Compound  Symmetry  Case  Method  Lattice thermal conductivity within one 100 nm grain (a) [W/(m K)]  Lattice thermal conductivity within one 100 nm grain (b) [W/(m K)]  Lattice thermal conductivity within one 100 nm grain (c) [W/(m K)]
ZrSeS2  P21/m  at 300 K  r2SCAN+rVV10  5.4  13  0.76